DFT results

| formula | space group | lab value | functional | remark | result |
|---|---|---|---|---|---|
| AlB2-type niobium diboride | P6/mmm | Sommerfeld coefficient 2.331 mJ/(mol K²) | r2SCAN with the coupling to phonons | - | Sommerfeld constant from r2SCAN with any spin-orbit coupling correction included 4.24 mJ/(mol K²) |
| La2CuAu3 | Fmmm | - | r2SCAN meta-GGA | - | hull distance 0.0 meV atom⁻¹; cohesive energy (E_coh) 4.42 eV atom⁻¹; electronic DOS g(EF) 0.66 per eV per atom; bare Sommerfeld coefficient 9.30 mJ/(mol K²); crystal density 10.99 g/cm3; heat of formation with spin-orbit effects included -0.773 eV atom⁻¹ |
| TiTa2Rh | P4mm | - | r2SCAN meta-GGA | - | hull distance 55 meV atom⁻¹; cohesive energy (E_coh) 6.89 eV atom⁻¹; electronic DOS g(EF) 0.56 per eV per atom; bare Sommerfeld coefficient 5.24 mJ/(mol K²); crystal density 12.94 g/cm3; heat of formation with spin-orbit effects included -0.383 eV atom⁻¹ |
| SrLa2Ru | P-3m1 | - | r2SCAN meta-GGA | - | hull distance 64 meV atom⁻¹; cohesive energy (E_coh) 4.16 eV atom⁻¹; electronic DOS g(EF) 0.65 per eV per atom; bare Sommerfeld coefficient 6.16 mJ/(mol K²); crystal density 5.10 g/cm3 |
| AgPdTe | P4/nmm | - | r2SCAN meta-GGA | - | hull distance 62 meV atom⁻¹; cohesive energy (E_coh) 3.27 eV atom⁻¹; electronic DOS g(EF) 0.46 per eV per atom; bare Sommerfeld coefficient 3.27 mJ/(mol K²); crystal density 9.17 g/cm3; heat of formation with spin-orbit effects included -0.184 eV atom⁻¹ |
| Sn2PbSiO8 | C2/m | - | PET-OMAD-S (machine-learned potential) | - | lowest optical-branch frequency at the BZ center (negative for an imaginary mode) 90.92 1/cm; mean linear thermal expansivity at 300 K 6.162 ppm/°C; Grüneisen coefficient at a temperature of 300 K 1.196; heat capacity at 300 K under constant pressure 222.4 J/(mol K); entropy (298.15 K) 211.9 J/(mol K) |
| TaFe | Pm-3m | - | r2SCAN meta-GGA | - | hull distance 43 meV atom⁻¹; cohesive energy (E_coh) 6.36 eV atom⁻¹; electronic DOS g(EF) 0.60 per eV per atom; bare Sommerfeld coefficient 2.82 mJ/(mol K²); crystal density 13.7 g/cm3; heat of formation with spin-orbit effects included -0.063 eV atom⁻¹ |
| YInSeS | P-6m2 | - | r2SCAN+rVV10 | - | vibrational contribution to the entropy at 50 K 32.0 J/(mol K); vibrational contribution to the entropy at 100 K 72.4 J/(mol K); vibrational contribution to the entropy at 200 K 130.0 J/(mol K); vibrational contribution to the entropy at 298 K 167.2 J/(mol K); vibrational contribution to the entropy at 600 K 235.6 J/(mol K); vibrational contribution to the entropy at 1000 K 286.0 J/(mol K) |
| amorphous B0.421C0.274N0.305:H (5 at.% H, 2.965 g/cc) | - | - | r2SCAN+rVV10 | a learned potential made the glass; the glass is under strong stress | phonon contribution to the entropy at 300 K 0.607 k_B per atom; zero-point energy 160 meV atom⁻¹ |
| Zr2Ti2In | I4/mmm | - | r2SCAN meta-GGA | - | hull distance 87 meV atom⁻¹; cohesive energy (E_coh) 4.75 eV atom⁻¹; electronic DOS g(EF) 1.06 per eV per atom; bare Sommerfeld coefficient 12.55 mJ/(mol K²); crystal density 6.37 g/cm3 |
| La3YIn4 | P4/mmm | - | r2SCAN meta-GGA | - | hull distance 19 meV atom⁻¹; cohesive energy (E_coh) 3.82 eV atom⁻¹; electronic DOS g(EF) 0.41 per eV per atom; bare Sommerfeld coefficient 7.76 mJ/(mol K²); crystal density 6.72 g/cm3 |
| Ag2IrBr4F2 | C2/m | - | r2SCAN+rVV10 | - | hull distance 88 meV atom⁻¹; cohesive energy (E_coh) 3.08 eV atom⁻¹; electronic DOS g(EF) 0.23 per eV per atom; bare Sommerfeld coefficient 4.95 mJ/(mol K²); crystal density 6.46 g/cm3; heat of formation with spin-orbit effects included -0.685 eV atom⁻¹ |
| La2In2Sn | C2/m | - | r2SCAN meta-GGA | - | hull distance 77 meV atom⁻¹; cohesive energy (E_coh) 3.88 eV atom⁻¹; electronic DOS g(EF) 0.17 per eV per atom; bare Sommerfeld coefficient 1.95 mJ/(mol K²); crystal density 6.74 g/cm3; heat of formation with spin-orbit effects included -0.704 eV atom⁻¹ |
| UCoAs2 | P4/nmm | - | r2SCAN meta-GGA | - | hull distance 0.0 meV atom⁻¹; cohesive energy (E_coh) 4.70 eV atom⁻¹; electronic DOS g(EF) 0.56 per eV per atom; bare Sommerfeld coefficient 5.32 mJ/(mol K²); crystal density 10.23 g/cm3; heat of formation with spin-orbit effects included -0.724 eV atom⁻¹ |
| MgZrPt2Sb2 | I-42d | - | r2SCAN meta-GGA | - | vibrational contribution to the entropy at 50 K 22.2 J/(mol K); vibrational contribution to the entropy at 100 K 73.8 J/(mol K); vibrational contribution to the entropy at 200 K 156.6 J/(mol K); vibrational contribution to the entropy at 298 K 212.4 J/(mol K); vibrational contribution to the entropy at 600 K 313.8 J/(mol K); vibrational contribution to the entropy at 1000 K 390.0 J/(mol K) |
| La6Ag2C | P21/c | - | r2SCAN meta-GGA | - | hull distance 12 meV atom⁻¹; cohesive energy (E_coh) 4.29 eV atom⁻¹; electronic DOS g(EF) 0.96 per eV per atom; bare Sommerfeld coefficient 20.43 mJ/(mol K²); crystal density 6.36 g/cm3 |